First-principles data

When Zr5CuAl2 (space group Pbam, No. 55) is calculated with DFT (r2SCAN), the resistivity × MFP, worst axis is 28.9 ×10⁻¹⁶ Ω m².
We ran r2SCAN+rVV10 on K2Au2P2Se6 (space group C2/m) and found that its formation enthalpy is -0.55 eV atom⁻¹.
When ordered Cs0.8K0.2At (space group I4/mmm, No. 139) is calculated with r2SCAN+rVV10, the avg. Bader vol. (Cs) is 42.5 Å3, the avg. Bader vol. (K) is 26.6 Å3 and the avg. Bader vol. (At) is 71.3 Å3.
When CuPtAl2 (space group Pmmm, No. 47) is calculated with MACE-MPA-0 (machine-learned potential) (remark: doubtful: it relaxed to a cell whose proportions differ from the given one's by over 8%), the Hill shear modulus is 46.51 GPa, the E_Hill is 127.2 GPa, the Poisson's ratio (Hill) is 0.367, the polycrystalline P-wave velocity is 4.873 km/s, the polycrystalline shear wave velocity is 2.233 km/s and the elastic Debye temperature θD is 311.5 K.
We ran r2SCAN+rVV10 on Hf2ZrSnSe8 (space group C2/m, No. 12) and found that its lowest optical-branch frequency at the BZ center (negative for an imaginary mode) is 35.61 cm^-1.
When RuGe4P4 (space group P1) is calculated with DFT (r2SCAN), the highest polar LO phonon frequency is 420 cm^-1.
We ran r2SCAN+rVV10 on CaAg6Sn2 (space group R-3m, No. 166) and found that its formation enthalpy is 0.01 eV atom⁻¹.
We ran DFT (r2SCAN) on YPdCu (space group Cmcm, No. 63) and found that its formation enthalpy is -0.59 eV atom⁻¹.